formula	case	method	relative area of the {001} form in the equilibrium morphology [%]
anti-K2NiF4-type Ca4As2O	face: (0 0 1)	r²SCAN	33